Calculated properties

| crystal | space group | method | result |
|---|---|---|---|
| beta1-PdZn | - | DFT (r2SCAN) | scattering efficiency of the most intense Raman band 0 ×10⁻⁹ per cm per sr; total Raman scattering efficiency 0 ×10⁻⁹ per cm per sr |
| Ba2MgB2S6 | C2/m, No. 12 | DFT (r2SCAN) | thermal expansion contribution to the band gap temperature coefficient at room temperature 0.08 meV/K; thermal-expansion term of the zero-point band-gap renormalisation 10 meV; thermal expansion contribution to the band gap renormalization at room temperature (including zero-point expansion) 33 meV |